Simulation summary

Crystal  Space group  Method  Result
Cu2ZrTe2Se  C2/m  r2SCAN  electron m* (∥ b) 0.40 m₀; electron effective mass m* along a direction tilted 3° from the reciprocal axis a* 1.2 m₀; electron effective mass at 3° from the c axis 3.6 m₀
RbNa2PO4  I-42m  r2SCAN  in-plane (ab) electron effective mass 0.47 m₀; electron effective mass along the c axis 0.52 m₀
Tl2U2Se5  Cmce  r2SCAN+rVV10  electron effective mass along the c axis 2.9 m₀; electron m* (∥ b) 3.2 m₀
CaCuAs2O7  P21/c  r2SCAN  effective mass mn* for electrons 15° away from [10−1] 14 m₀; electron m* (∥ b) 26 m₀
AgGeCl3  R3c  r2SCAN+rVV10  in-plane (ab) electron effective mass 1.2 m₀; electron effective mass along the c axis 0.82 m₀
Rb2CaF4  I4/mmm  r2SCAN  in-plane (ab) electron effective mass 0.52 m₀; electron effective mass along the c axis 0.60 m₀
NbSe2Br2  P-1  r2SCAN+rVV10  effective electron mass at 13° to the a direction 0.60 m₀; electron effective mass at 13° from the normal to the ac plane 2.7 m₀; electron effective mass at 13° from the normal to the ab plane 5.2 m₀
Li4FePo3O12  P2  r2SCAN  effective electron mass m*e (∥ [101]) 2.8 m₀
Cs2Sn2Se2S  C2/m  r2SCAN+rVV10  electron m* (∥ b) 1.4 m₀; effective electron mass at 15° to the a direction 1.4 m₀; electron effective mass at 15° from the normal to the ab plane 2.7 m₀
ErCu(TeO3)2Cl  P21/c  r2SCAN  effective electron mass at 3° to the a direction 36 m₀
Ba3Bi2  P-3m1  r2SCAN+rVV10  in-plane (ab) electron effective mass 0.43 m₀; electron effective mass along the c axis 0.35 m₀
Cs2PdI3Br  Amm2  r2SCAN+rVV10  electron m* (∥ b) 0.48 m₀; electron effective mass along the c axis 0.59 m₀; electron effective mass along a 12 m₀
Ba3Al2Te6  C2/c  r2SCAN+rVV10  effective mass mn* for electrons 18° away from [101] 0.55 m₀; electron m* (∥ b) 0.82 m₀; effective mass mn* for electrons 18° away from [10−1] 2.2 m₀
NH4VO(PO4)·H2O  P21  r2SCAN+U+rVV10  electron m* (∥ b) 18 m₀; effective electron mass at 3° to the a direction 28 m₀
Ca3VCl8  R-3m  r2SCAN+U+rVV10  in-plane (ab) electron effective mass 2.0 m₀; electron effective mass along the c axis 3.0 m₀
RbYbI3  Pnma  r2SCAN+rVV10  electron m* (∥ b) 0.29 m₀; electron effective mass along a 0.80 m₀; electron effective mass along the c axis 2.7 m₀
SrSb2F10  Cc  r2SCAN+rVV10  electron m* (∥ b) 1.5 m₀; electron effective mass along the c axis 1.6 m₀; electron effective mass perpendicular to the bc plane 2.5 m₀
K3Tl3SnO8  R-3m  r2SCAN  in-plane (ab) electron effective mass 0.31 m₀; electron effective mass along the c axis 0.51 m₀
TlHgUCl6  P-31c  r2SCAN+rVV10  in-plane (ab) electron effective mass 40 m₀; electron effective mass along the c axis 34 m₀
K2Pa2S5  Cmce  r2SCAN+rVV10  electron effective mass along the c axis 5.1 m₀; electron m* (∥ b) 5.6 m₀; electron effective mass along a 31 m₀
Rb2Fe2O(AsO4)2  Pnma  r2SCAN+U  electron m* (∥ b) 0.96 m₀
CrO3  Pnma  r2SCAN+rVV10  electron effective mass along a 0.58 m₀; electron effective mass along the c axis 2.5 m₀; electron m* (∥ b) 3.3 m₀
Na2La(CO3)(PO4)  P21/m  r2SCAN  electron m* (∥ b) 2.2 m₀; electron effective mass perpendicular to the bc plane 3.9 m₀; electron effective mass along the c axis 8.8 m₀
KAlTe2  C2/c  r2SCAN+rVV10  effective electron mass at 8° to the a direction 0.39 m₀; electron m* (∥ b) 0.42 m₀; electron effective mass at 8° from the normal to the ab plane 2.0 m₀